First-principles data

r2SCAN+rVV10 predicts that Rb$_{2}$MgThSe$_{4}$ (space group P2/m) has a NN Mg–Se separation of 2.84 Å, a NN Th–Se separation of 2.88 Å and a NN Rb–Se separation of 3.37 Å.
DFT-r2SCAN predicts that SrBO2(OH) (space group P21/c) has a NN H–O separation of 1.02 Å, a NN B–O separation of 1.35 Å and a NN Sr–O separation of 2.48 Å.